{"formula": "NiAs-type IrSb", "xc": "r2SCAN meta-GGA", "surface energy of the lowest termination of the easiest face [J/m²]": 0.85, "work function of the lowest termination of the easiest face [eV]": 4.66}
{"formula": "Y2MgRh2", "sg": "Immm", "xc": "r2SCAN meta-GGA", "surface energy of the lowest termination of the easiest face [J/m²]": 0.94, "work function of the lowest termination of the easiest face [eV]": 3.40}